First-principles data

With r²SCAN, we obtain for Y6InAl (space group No. 123) a volume of the conventional unit cell of 226.2 Å³ and a number of formula units Z of 1. With r²SCAN, we obtain for AlB2-type terbium diboride a unit cell volume of 36.87 Å³ and a number of formula units Z of 1. With r²SCAN, we obtain for NaLi2BiO4 (space group No. 69) a unit-cell volume of 343.5 Å³ and a number of formula units Z of 4. With GGA-PBE, we obtain for magnesium oxide (space group No. 186) a unit-cell volume (12 atoms) of 146.6 Å³. With HSE, we obtain for MgCu2GeSe4 (space group I-42m) a cell volume V (16 atoms) of 366.3 Å³. Calculations on Au8Sc7VS16 (space group No. 12) with r2SCANh yield a unit cell volume (64 atoms) of 1430 Å³. With GGA-PBEsol, we obtain for In6AlP5As2 (space group No. 160) a volume of the unit cell (hexagonal axes) of 1065 Å³ and a number of formula units Z of 3. With r²SCAN, we obtain for LiNbIrAl (space group No. 131) a conventional cell volume of 117.4 Å³ and a number of formula units Z of 2. Calculations on RbC (space group No. 71) with WC yield a unit cell volume (8 atoms) of 232.2 Å³ and a volume per atom of 29.02 Å³. With PET-OMAD-S (machine-learned potential), we obtain for W3MoO12 (space group No. 148) a conventional cell volume (hexagonal axes, 48 atoms) of 659.5 Å³. Calculations on zinc-blende CdTe (space group F-43m) with LDA yield a volume of the conventional unit cell of 263.5 Å³ and a number of formula units Z of 4. Calculations on InGa2N3 (space group I-4m2) with GGA-PBEsol yield a conventional cell volume (12 atoms) of 151.7 Å³. Calculations on Sc2SeS2 (space group No. 43) with r²SCAN yield a unit cell volume of 1781 Å³ and a number of atoms in the cell of 80. Calculations on MgZn2Al (space group No. 63) with r²SCAN yield a cell volume V (Z = 4) of 272.8 Å³. Calculations on Sr-åkermanite (strontium magnesium disilicate) (space group No. 113) with r²SCAN yield a volume of the conventional unit cell of 331.2 Å³ and a number of formula units Z of 2. With r²SCAN, we obtain for CuZnPdF6 (space group P-31c) a unit cell volume of 219.1 Å³ and a number of formula units Z of 2. With SevenNet-0 (machine-learned potential), we obtain for Mg2ZnBN3 (space group P63/mmc) a cell volume V (Z = 2) of 174.0 Å³. Calculations on SrTiIrIn (space group No. 216) with N12 yield a unit cell volume (16 atoms) of 309.7 Å³. Calculations on potassium hexafluoroplatinate(V) (space group No. 148) with r²SCAN yield a conventional cell volume (hexagonal axes) of 338.8 Å³ and a number of atoms in the cell of 24. With HSE, we obtain for elpasolite Cs2NaBiF6 (space group No. 225) a volume of the unit cell of 792.0 Å³ and a number of atoms in the cell of 40. Calculations on Rb2K4AuO (space group No. 1) with r²SCAN yield a conventional cell volume (Z = 1) of 381.4 Å³. With MACE-MPA-0 (machine-learned potential), we obtain for scheelite hafnium germanate a unit-cell volume (Z = 4) of 253.2 Å³ and a volume per atom of 10.55 Å³. Calculations on MgZn2Be3As3H3 (space group R3) with HSE yield a volume of the unit cell (hexagonal axes) of 472.0 Å³, a number of formula units Z of 3 and a volume per atom of 13.11 Å³. Calculations on PbAs2O6 (space group No. 162) with r2SCAN+rVV10 yield a unit cell volume (9 atoms) of 113.2 Å³. With SevenNet-0 (machine-learned potential), we obtain for CsNaHgF6 (space group P312) a cell volume V of 200.6 Å³, a number of atoms in the cell of 9 and a volume per atom of 22.29 Å³. With PBE+D3, we obtain for Sr2InNbO6 (space group P21/c) a cell volume of 270.0 Å³ and a number of atoms in the cell of 20. Calculations on La2NBi (space group No. 129) with r²SCAN yield a unit cell volume of 222.6 Å³, a number of formula units Z of 2 and a volume per atom of 27.83 Å³. With OFR2, we obtain for BeZn2 (space group P4/mmm) a unit cell volume of 40.17 Å³, a number of atoms in the cell of 3 and a volume per atom of 13.39 Å³. Calculations on gallium nitride (space group No. 194) with PBE+D3(BJ) yield a unit cell volume of 39.48 Å³, a number of atoms in the cell of 4 and a volume per atom of 9.869 Å³. With rVV10, we obtain for MgSbO2F (space group No. 11) a cell volume V of 139.2 Å³, a number of atoms in the cell of 10 and a volume per atom of 13.92 Å³. With r²SCAN, we obtain for ThUAs2 (space group No. 166) a unit cell volume (hexagonal axes, 12 atoms) of 317.3 Å³ and a volume per atom of 26.44 Å³. With PBE+D3(BJ), we obtain for TaPtS3Se (space group No. 6) a cell volume (6 atoms) of 116.5 Å³ and a volume per atom of 19.41 Å³.